Within DFT (r2SCAN), tetragonal AgCu3Sr2Sb4 (#115) is found to have a principal component of the electric field gradient at the strontium site of 1.92 ×10²¹ V/m², an asymmetry parameter η of the Sr EFG tensor of 0.00, a Sr NQCC (absolute value) of 14.2 MHz, a maximum strontium nuclear quadrupole resonance (NQR) frequency of 2.37 MHz, a principal component of the electric field gradient at the silver site of -1.25 ×10²¹ V/m² and an asymmetry parameter η of the Ag EFG tensor of 0.00.

Within r²SCAN+rVV10, AlH5 (P2/m) is found to have a formation energy per atom of 0.0 eV per atom.

triclinic C15H13IN2OS (#2) was studied in r²SCAN+rVV10, where its energy above hull (E_hull) equals 216 meV atom⁻¹, its E_coh equals 5.00 eV per atom, its volumetric mass density equals 1.85 g/cm³ and its formation enthalpy with spin-orbit coupling equals -0.065 eV per atom.

A neutral Cl-site vacancy (site 1 of 3) in monoclinic GdBaCl5 (#15) (28-atom cell) was studied in DFT-PBEsol, where its net spin magnetisation per cell equals 27 Bohr magnetons and its largest local spin magnetic moment μ_spin equals 6.723 Bohr magnetons.

orthorhombic PbSO (#18) was studied in GAM (remark: doubtful: it includes the strain energy of another functional's geometry), where its energy relative to the composition-weighted average of PbO2 and PbS2 in their Pbcn forms equals 35.69 meV atom⁻¹.

hexagonal Sn2FeHf6 (#189) was studied in DFT (r2SCAN), where its volume scaling exponent of the magnetic moment equals 3.57 and its modulus of hydrostatic compression equals 123 GPa.

monoclinic V3NiZn2O8 (#5) was studied in hybrid DFT (HSE06), where its computed direct band gap equals 1.89 eV.

Within DFT (r2SCAN), the (001) facet of triclinic WTa (#2) (9.1 Å film) is found to have a surface formation energy of 2.9 J/m².

Within r²SCAN with HSE06 band edges, N on O's site in Mg5CdO6 (C2/m) (site 4i at 0.24 0 0.77, in the growth that favours it most) is found to have a defect formation energy ΔHD,q (q = +1, EF = EV) of 3.05 eV, a defect formation energy ΔHD,q (q = 0, EF = EV) of 4.02 eV and a defect formation energy ΔHD,q (q = -1, EF = EV) of 5.94 eV.

Within r²SCAN+rVV10, the (100) facet of monoclinic HgGeSe (#12) (Hg-terminated, with Hg beneath) is found to have a WF of 4.3 eV.

BaLa2Ag (P4mm) was studied in DFT (r2SCAN), where its worst-axis resistivity scaling figure of merit ρ0 × λ equals 30.9 ×10⁻¹⁶ Ω m² and its current spin polarization equals 1 %.

Within r²SCAN + spin-orbit coupling, n-type carriers in orthorhombic IrSe2 (#62) (remark: The undoped crystal's own electrons and holes change the coefficient by 10 μV/K or more up to 10²¹ per cm³ at 300 K, up to 10²¹ at 600 K and up to 10²¹ at 900 K, and the second set's often at heavier doping and lower temperature too. Those values, of which some even have their sign reversed, hang on the overlap, and on giving electrons and holes the same relaxation time. r2SCAN can close a real gap. HSE06 gives these bands no gap) is found to have an absolute Seebeck coefficient S(T = 300 K) at doping level N = 1e+18 cm⁻³ of 18 μV K⁻¹, an absolute Seebeck coefficient S(T = 300 K) at doping level N = 1e+19 cm⁻³ of 18 μV K⁻¹, an absolute Seebeck coefficient S(T = 300 K) at doping level N = 1e+20 cm⁻³ of 15 μV K⁻¹ and an absolute Seebeck coefficient S(T = 300 K) at doping level N = 1e+21 cm⁻³ of -19 μV K⁻¹.

strontium hexaaluminate (Al12SrO19) was studied in DFT (r2SCAN), where its volumetric mass density equals 4.03 g/cm³.

monoclinic Cr2V4Ge3C3 (#15) was studied in DFT (r2SCAN), where its PDOS(EF) of vanadium 3d orbitals per eV per atom of V equals 1.08, its PDOS(EF) of chromium 3d orbitals per eV per atom of Cr equals 1.01, its PDOS(EF) of germanium 4s orbitals per eV per atom of Ge equals 0.043, its PDOS(EF) of germanium 4p orbitals per eV per atom of Ge equals 0.21 and its PDOS(EF) of carbon 2p orbitals per eV per atom of C equals 0.085.

tetragonal GaIr2Mg (#123) was studied in DFT (r2SCAN), where its worst-axis resistivity scaling figure of merit ρ0 × λ equals 11.0 ×10⁻¹⁶ Ω m².

tetragonal ZnCa2 (#140) was studied in DFT (r2SCAN), where its 11 component of the elastic stiffness tensor in Voigt notation equals 45.6 GPa, its 12 component of the elastic stiffness tensor in Voigt notation equals 24.1 GPa, its 13 component of the elastic stiffness tensor in Voigt notation equals 15.9 GPa, its 33 component of the elastic stiffness tensor in Voigt notation equals 48.2 GPa, its 44 component of the elastic stiffness tensor in Voigt notation equals 13.0 GPa and its 66 component of the elastic stiffness tensor in Voigt notation equals 15.0 GPa.